DFT results

| Formula | Symmetry | Functional | Remark | Result |
|---|---|---|---|---|
| Ta2ON2 | P2/m | r2SCAN | - | net moment per formula unit 0.00 μB |
| monoclinic CeI5La | P2_1/m, monoclinic | r2SCAN+rVV10 | - | total spin moment 2.00 μB/formula unit |
| monoclinic HfSe4V | C2/m, monoclinic | r2SCAN+rVV10 | - | total magnetic moment 1.13 μB/formula unit |
| tetragonal Mo2NaO6 | P4/n, tetragonal | r2SCAN+U | the magnetic order is undecided | total magnetic moment 0.00 μB per formula unit |
| rhombohedral Cd2O3Ra3S2 | R3m, rhombohedral | r2SCAN | - | magnetic moment 0.00 μB/formula unit |
| orthorhombic CsS3Ta | Cmc2_1, orthorhombic | r2SCAN+rVV10 | - | net moment per formula unit 0.00 μB |
| triclinic NNd5Se4 | P-1, triclinic | r2SCAN | 4f moments left out | net moment m per formula unit 0.00 μB |
| cubic SiF4 (tetrafluorosilane) | I-43m, cubic | r2SCAN+rVV10 | - | total magnetic moment per formula unit 0.00 μB |
| Y2FeS4 | P-1 | r2SCAN+rVV10 | - | magnetic moment 0.00 μB/formula unit |
| Rh2Si | Pnma | MS2 | - | total magnetic moment 0.00 μB per formula unit |
| Ba4Al3Si3H4 | R3m | r2SCAN+rVV10 | - | magnetic moment 0.00 μB/formula unit |
| beta-trilithium tantalate | - | r2SCAN | - | net moment m per formula unit 0.00 μB |